Tl3Pb2CrSe6 [C2/m] was studied in r²SCAN+rVV10, where its calculated band gap equals 0.00 eV.
Ca2PtAl4Ge2 [I4/mmm] was studied in DFT-r2SCAN, where its C11 equals 167 GPa, its C12 equals 28.5 GPa, its C13 equals 42.4 GPa, its C33 equals 128 GPa, its C44 equals 49.8 GPa and its C66 equals 40.2 GPa.
Within DFT-r2SCAN, DyRu3B2 [P6/mmm] is found to have a Vzz at the Ru nucleus of -6.75 ×10²¹ V/m², an EFG asymmetry (Ru) of 0.78, a magnitude of e²qQ/h at the Ru site of 75.1 MHz, a highest nuclear quadrupole resonance frequency of ruthenium of 20.6 MHz, a Vzz at the B nucleus of -0.17 ×10²¹ V/m² and an EFG asymmetry (B) of 0.00.
YScNi2Zn [Imm2] was studied in DFT-r2SCAN (remark: metallic, and in good metals electrons carry most of the heat), where its Pugh ratio (K/G) equals 2.70, its speed of longitudinal sound waves equals 4.99 km s⁻¹, its transverse elastic wave velocity vt equals 2.48 km s⁻¹, its mean sound velocity vm equals 2.79 km s⁻¹, its Debye temperature θD equals 323 K and its κph,min equals 0.84 W m⁻¹ K⁻¹.